Computed values

When Nd3WO6(BO3) in P63 is calculated with r2SCAN, the mean atomic volume is 13.0 Å3/atom.